DFT results

Crystal  Space group  Theory  Result
BaB$_{2}$S$_{4}$  P2$_{1}$/c, no. 14  DFT (r2SCAN)  phonon cutoff frequency 778 1/cm; highest zone-centre LO frequency 778 1/cm; average phonon frequency ⟨ω⟩ 341 1/cm; Θ$_{D}$ from the first moment of the phonon DOS 654 K; largest phonon band gap 88 1/cm; ZPE 63.4 meV per atom
zinc gold fluoride ZnAu$_{2}$F$_{8}$  P2$_{1}$/c, no. 14  DFT (r2SCAN)  phonon cutoff frequency 649 1/cm; highest zone-centre LO frequency 649 1/cm; average phonon frequency ⟨ω⟩ 273 1/cm; Θ$_{D}$ from the first moment of the phonon DOS 524 K; largest phonon band gap 155 1/cm; ZPE 50.8 meV per atom
ZnSeO$_{3}$ (zinc selenite)  P2$_{1}$/c, no. 14  DFT (r2SCAN)  phonon cutoff frequency 859 1/cm; highest zone-centre LO frequency 859 1/cm; average phonon frequency ⟨ω⟩ 348 1/cm; Θ$_{D}$ from the first moment of the phonon DOS 667 K; largest phonon band gap 80 1/cm; ZPE 64.7 meV per atom
Ba$_{2}$SrTeO$_{6}$  C2/m, no. 12  DFT (r2SCAN)  phonon cutoff frequency 727 1/cm; average phonon frequency ⟨ω⟩ 296 1/cm; Θ$_{D}$ from the first moment of the phonon DOS 568 K; largest phonon band gap 132 1/cm; ZPE 55.1 meV per atom; c$_{v}$ at 298 K 0.346 J/(g K)